Formula; Symmetry; Case; Method; Remark; Result
zinc silicate phase III; -; Zn_Si; r2SCAN with HSE06 band edges; further charges may be stable; "(−/2−) CTL above the VBM 3.20 eV; (−/2−) CTL below the CBM 1.51 eV"
B8 magnesium telluride; -; F_Te; HSE; -; "(+/0) CTL above the VBM 1.50 eV; (+/0) CTL below the CBM 0.01 eV"
ZnAl2S4; Fd-3m; Zn on Al's site; HSE; further charges may be stable; "(0/−) CTL above the VBM 0.55 eV; (0/−) CTL below the CBM 2.88 eV"
Ba2O16Zr7; R-3; Nb_Zr, on the 3a site, fractional coordinates 0, 0, 0; DD-RSH-CAM; -; "(+/0) CTL above the VBM 4.78 eV; (+/0) CTL below the CBM 1.71 eV; (0/−) CTL above the VBM 5.30 eV; (0/−) CTL below the CBM 1.19 eV; (−/2−) CTL above the VBM 6.00 eV; (−/2−) CTL below the CBM 0.49 eV"